crystal, space group, system, theory, result
Zr3Si0.75As0.25, P42/n, configurationally random alloy, r²SCAN, formation energy -0.66 eV atom⁻¹
K2PtCl6(110) (Fm-3m)/TiCoSb(110) (F-43m) junction, -, -, r²SCAN+rVV10 with HSE06 band edges, valence band offset (K2PtCl6 relative to TiCoSb) -2.16 eV; conduction band offset (K2PtCl6 relative to TiCoSb) -0.64 eV